formula	space group	theory	result
BiLaLi3P	P3m1, #156	SevenNet-0 (machine-learned potential)	volume of the conventional unit cell (Z = 1) 127.6 Å³
In3Li	Pm-3m, #221	PBEsol	unit cell volume 89.86 Å³; number of formula units Z 1
FeO5SiTi	Cc, #9	r2SCAN+U	unit cell volume 366.4 Å³; number of atoms in the cell 32
ScGe	Cmcm	r2SCAN	unit cell volume (8 atoms) 152.5 Å³